Computed values

Sc(HPO4)(H2PO4)·H2O (space group P21/c, #14)
functional: DFT (r2SCAN)
electrons per atom (filled shells, Sc 3d): 1.1
band centre from the valence band top (filled shells, Sc 3d): -3.37 eV
electrons per atom (filled shells, H 1s): 0.4
band centre from the valence band top (filled shells, H 1s): -7.32 eV
electrons per atom (filled shells, P 3p): 1.1
band centre from the valence band top (filled shells, P 3p): -5.22 eV

Y3Au2In4 (space group C2/m, #12)
functional: DFT (r2SCAN)
elastic constant (C46): 0.9 GPa

RbLi2(IO3)3 (space group P21/c, #14)
functional: DFT (r2SCAN)
formation energy: -1.0 eV per atom

C6H18I4N2Pb (space group P21/c)
functional: r2SCAN+rVV10
bulk modulus: 15 GPa